Simulation summary

When tetragonal YSbOS2 (P4/nmm, #129) is calculated with rVV10, the frequency of the lowest Γ-point optical mode (negative values denote imaginary frequencies) is -135.4 cm⁻¹.
We ran HSE06 hybrid DFT on tetragonal PtPd2Al (P4/mmm, #123) (lattice fixed to that of PtPd2In) and found that its frequency of the lowest Γ-point optical mode (negative values denote imaginary frequencies) is 48.48 cm⁻¹.
When rhombohedral Ca2CdWO6 (R3, #146) is calculated with CHGNet 0.3.0+D3(BJ) (machine-learned potential), the frequency of the lowest Γ-point optical mode (negative values denote imaginary frequencies) is 105.6 cm⁻¹.
When Na2TlInF6 (R3) is calculated with DFT (PBEsol), the frequency of the lowest Γ-point optical mode (negative values denote imaginary frequencies) is 51.55 cm⁻¹, the average high-frequency dielectric constant is 2.483, the long-wavelength index of refraction (isotropic average) is 1.576 and the extraordinary minus ordinary refractive index is -0.007.
When orthorhombic SrPdPt2O6 (Cmmm, #65) is calculated with r2SCAN meta-GGA, the frequency of the lowest Γ-point optical mode (negative values denote imaginary frequencies) is 109.6 cm⁻¹.
We ran PET-OMAD-S (machine-learned potential) on Mg2Pb2Se3Te (Cm) and found that its frequency of the lowest Γ-point optical mode (negative values denote imaginary frequencies) is 48.12 cm⁻¹.
When triclinic Zn4Sn3GeN8 (P1, #1) is calculated with PET-OMat-S+D3(BJ) (machine-learned potential), the frequency of the lowest Γ-point optical mode (negative values denote imaginary frequencies) is 99.73 cm⁻¹.
We ran PET-MAD-S 1.6 (machine-learned potential) on CsRbGeCl4 (I4mm) (+2% uniaxial strain along [110], other dimensions held) and found that its frequency of the lowest Γ-point optical mode (negative values denote imaginary frequencies) is -122.4 cm⁻¹.
We ran DFT (PBEsol) on monoclinic Ba2PtAs2 (C2/m, #12) and found that its frequency of the lowest Γ-point optical mode (negative values denote imaginary frequencies) is 39.98 cm⁻¹.
We ran GAM on CrSi2 (Fddd) (+3% biaxial strain in the (001) plane, other dimensions held) and found that its frequency of the lowest Γ-point optical mode (negative values denote imaginary frequencies) is 195.4 cm⁻¹.
We ran rVV10 on cubic RbPN2 (Fd-3m, #227) and found that its frequency of the lowest Γ-point optical mode (negative values denote imaginary frequencies) is -136.8 cm⁻¹.
We ran DFT (PBEsol) on monoclinic PbSi3 (C2/m, #12) (lattice fixed to that of GeSi3) and found that its frequency of the lowest Γ-point optical mode (negative values denote imaginary frequencies) is -40.40 cm⁻¹.